First-principles data

Crystal & Space group & Case & Theory & Remark & Result & lab value \\
\hline
Zn2AgAu & P4/mmm, tetragonal & - & MACE-MPA-0 (machine-learned potential) & - & lowest q = 0 optical phonon frequency ν_opt (minus sign if imaginary) 54.07 cm⁻¹ & - \\
TiZrS4 & P-3m1, trigonal & +2.4% isotropic strain within the (0001) plane & DFT-LDA & - & lowest q = 0 optical phonon frequency ν_opt (minus sign if imaginary) 20.37 cm⁻¹ & - \\
cubic Li3Sb & - & uniaxial strain ε = -0.5% along [111] & GGA-PBEsol & - & lowest q = 0 optical phonon frequency ν_opt (minus sign if imaginary) 179.7 cm⁻¹ & - \\
Ni3Sn2P2 & R-3m & - & PET-MAD-S 1.6 (machine-learned potential) & - & lowest q = 0 optical phonon frequency ν_opt (minus sign if imaginary) -26.88 cm⁻¹ & - \\
SiO2 & Cc, monoclinic & under 9 GPa pressure & GGA-PBEsol & doubtful: the cell isn't fully relaxed & lowest q = 0 optical phonon frequency ν_opt (minus sign if imaginary) 45.45 cm⁻¹ & - \\
ZnMgO2 & R3m, rhombohedral & -0.75% isotropic strain within the (0001) plane & PET-MAD-S 1.6 (machine-learned potential) & - & lowest q = 0 optical phonon frequency ν_opt (minus sign if imaginary) 117.9 cm⁻¹ & - \\
PbCrO4 & Cmmm & - & PET-OMat-S (machine-learned potential) & - & lowest q = 0 optical phonon frequency ν_opt (minus sign if imaginary) 26.22 cm⁻¹ & - \\
PtRuTiSi2 & I-4m2, tetragonal & keeping the ZrRuPtSi2 lattice & PET-OMat-S (machine-learned potential) & - & lowest q = 0 optical phonon frequency ν_opt (minus sign if imaginary) 45.30 cm⁻¹ & - \\
V3Sb & Pm-3n, cubic & keeping the Nb3Sb lattice & PET-OMAD-S (machine-learned potential) & - & lowest q = 0 optical phonon frequency ν_opt (minus sign if imaginary) 66.52 cm⁻¹ & - \\
L11 CuPt & R-3m, rhombohedral & ε_biax = +3% in the (0001) plane, all other strains zero & r²SCAN & - & lowest q = 0 optical phonon frequency ν_opt (minus sign if imaginary) 107.1 cm⁻¹ & - \\
hcp Ag & P63/mmc & +1% biaxial strain in the (0001) plane & PET-MAD-S 1.6 (machine-learned potential) & - & lowest q = 0 optical phonon frequency ν_opt (minus sign if imaginary) 68.02 cm⁻¹ & - \\
GeSi3 & P3m1 & - & GGA-PBEsol & - & lowest q = 0 optical phonon frequency ν_opt (minus sign if imaginary) 79.49 cm⁻¹; lattice thermal conductivity at room temperature, averaged over x, y and z 59.14 W/mK; lattice thermal conductivity κ⊥ (normal to c) at room temperature 68.41 W/mK; orientation-averaged phonon thermal conductivity at room temperature for isotopically pure material 66.44 W/mK & Si0.75Ge0.25 (alloy, amorphous): thermal conductivity 0.76 W/(m K) (film, differential 3-omega) \\